DFT results

[GGA-PBEsol] hexagonal SnPtLu [P-62m, No. 189]: D_calc = 13.28 g/cm3, density of states at the Fermi level = 0.33 per eV per atom
[r²SCAN] cubic sodium thioantimonate: D_calc = 2.85 g/cm3
[r²SCAN] tetragonal YbNi2B2C (ytterbium nickel borocarbide) [I4/mmm, No. 139]: D_calc = 8.50 g/cm3, ΔE vs. competing phases = -45 meV per atom, cohesive energy of the solid = 5.73 eV/atom, density of states at the Fermi level = 0.45 per eV per atom
[GGA-PBE] cubic Sn7Mg [Fm-3m, No. 225]: D_calc = 6.52 g/cm3, ΔE vs. competing phases = 66 meV per atom, cohesive energy of the solid = 2.93 eV/atom, density of states at the Fermi level = 0.54 per eV per atom
[r²SCAN] rhombohedral NpO3 (neptunium trioxide) [R-3m, No. 166]: D_calc = 11.71 g/cm3, cohesive energy of the solid = 5.45 eV/atom
[r²SCAN+rVV10] tetragonal Cu2WS4 (copper tungsten sulfide) [P-42m, No. 111]: D_calc = 4.85 g/cm3, ΔE vs. competing phases = 41 meV per atom, cohesive energy of the solid = 4.65 eV/atom
[r²SCAN] delafossite CuYO2 [R-3m, No. 166]: D_calc = 5.00 g/cm3, ΔE vs. competing phases = 19 meV per atom, cohesive energy of the solid = 6.02 eV/atom
[r²SCAN] Hg3S2F2 [I213]: D_calc = 8.53 g/cm3, ΔE vs. competing phases = -52 meV per atom, cohesive energy of the solid = 2.19 eV/atom; vs experimental value: density 8.64 g/cm³ (powder, pycnometry)
[r²SCAN+rVV10] trigonal BeSiN2 (beryllium silicon nitride) [P-3m1, No. 164]: D_calc = 3.10 g/cm3, cohesive energy of the solid = 5.83 eV/atom; vs experimental value: BeSiN2 (wurtzite, P63mc): density 3.24 g/cm³ (calculated from lattice parameters, X-ray)
[r²SCAN+rVV10] rhombohedral TiSb2O6 [R3, No. 146]: D_calc = 5.34 g/cm3, cohesive energy of the solid = 5.09 eV/atom
[r²SCAN+rVV10] orthorhombic Pt5Pr4Ba [Cmcm, No. 63]: D_calc = 11.08 g/cm3, ΔE vs. competing phases = 37 meV per atom, density of states at the Fermi level = 0.57 per eV per atom
[r²SCAN+rVV10] triclinic Cd2TlSe3 [P1, No. 1]: D_calc = 6.26 g/cm3, ΔE vs. competing phases = 72 meV per atom, cohesive energy of the solid = 2.72 eV/atom
[r²SCAN] BaTeO3 [R3m]: D_calc = 5.98 g/cm3, ΔE vs. competing phases = 110 meV per atom, cohesive energy of the solid = 4.55 eV/atom
[r²SCAN] tetragonal V2BeSiO8 [P-4, No. 81]: D_calc = 2.14 g/cm3, cohesive energy of the solid = 6.05 eV/atom
[GGA-PBEsol] rock-salt strontium sulfide: D_calc = 3.719 g/cm3, average nearest-neighbor distance = 2.990 Å, lattice parameter a = 5.979 Å, mean distance d_avg of the 6 nearest atoms from the Sr site = 2.990 Å; vs experimental value: density 3.7 g/cm³ (NaCl type), a = 6.019 Å
[r²SCAN] orthorhombic RuWB2 [Imm2, No. 44]: D_calc = 11.87 g/cm3, cohesive energy of the solid = 6.84 eV/atom, density of states at the Fermi level = 0.27 per eV per atom
[GGA-PBE] Sm3AuO6 [P-1]: D_calc = 8.34 g/cm3, ΔE vs. competing phases = -6 meV per atom
[GGA-PBE] tetragonal In2Au4K [I4/mcm, No. 140]: D_calc = 10.49 g/cm3, ΔE vs. competing phases = -29 meV per atom, cohesive energy of the solid = 2.82 eV/atom, density of states at the Fermi level = 0.273 per eV per atom
[r²SCAN] hexagonal Sn2Pb13Ta2Se3 [P-6m2, No. 187]: D_calc = 10.39 g/cm3, ΔE vs. competing phases = 50 meV per atom, cohesive energy of the solid = 3.51 eV/atom, density of states at the Fermi level = 0.48 per eV per atom
[GGA-PBEsol] tetragonal Th3Li2Sb2O4 [I4/mmm, No. 139]: D_calc = 8.54 g/cm3
[LDA] tetragonal Au2Li2Na [P4/mbm, No. 127]: D_calc = 8.92 g/cm3, density of states at the Fermi level = 0.26 per eV per atom
[r²SCAN] orthorhombic MnCrO4 (manganese chromate) [Cmmm, No. 65]: D_calc = 5.08 g/cm3, ΔE vs. competing phases = 21 meV per atom, cohesive energy of the solid = 5.09 eV/atom, density of states at the Fermi level = 0.14 per eV per atom
[r²SCAN] tetragonal Ru2Ca2NaSi2 [I4/mmm, No. 139]: D_calc = 3.69 g/cm3, ΔE vs. competing phases = 27 meV per atom, cohesive energy of the solid = 4.47 eV/atom, density of states at the Fermi level = 0.51 per eV per atom
[r²SCAN] tetragonal Ni2TbAs2 [P4/nmm, No. 129]: D_calc = 8.92 g/cm3, ΔE vs. competing phases = 28 meV per atom, density of states at the Fermi level = 0.34 per eV per atom
[r²SCAN] rhombohedral Ag2Sb2O7 [R-3m, No. 166]: D_calc = 7.01 g/cm3, ΔE vs. competing phases = 22 meV per atom, cohesive energy of the solid = 3.82 eV/atom, density of states at the Fermi level = 0.12 per eV per atom
[r²SCAN+rVV10] orthorhombic H2SBr2 [Imm2, No. 44]: D_calc = 3.11 g/cm3, ΔE vs. competing phases = 73 meV per atom, cohesive energy of the solid = 2.28 eV/atom
[GGA-PBEsol] tetragonal ordered Rb0.5Li0.5I [P4/mmm, No. 123]: D_calc = 3.618 g/cm3, average nearest-neighbor distance = 3.408 Å, mean separation ⟨d⟩ between rubidium and its 6 closest neighbors = 3.412 Å, mean separation ⟨d⟩ between lithium and its 6 closest neighbors = 3.412 Å
[GGA-PBE] orthorhombic Er3O4Br [Cmcm, No. 63]: D_calc = 8.61 g/cm3, ΔE vs. competing phases = 61 meV per atom
[r²SCAN] MoRuSi [Pnma]: D_calc = 8.94 g/cm3, cohesive energy of the solid = 5.93 eV/atom, density of states at the Fermi level = 0.50 per eV per atom
[GGA-PBE] rhombohedral AlLi9 [R-3m, No. 166]: D_calc = 0.80 g/cm3, ΔE vs. competing phases = 11 meV per atom, cohesive energy of the solid = 1.83 eV/atom, density of states at the Fermi level = 0.47 per eV per atom
[r²SCAN] rhombohedral Si2O9P2 [R-3, No. 148]: D_calc = 2.61 g/cm3, cohesive energy of the solid = 5.73 eV/atom
[r²SCAN] cubic BaKP [F-43m, No. 216]: D_calc = 3.09 g/cm3, ΔE vs. competing phases = 15 meV per atom, cohesive energy of the solid = 2.97 eV/atom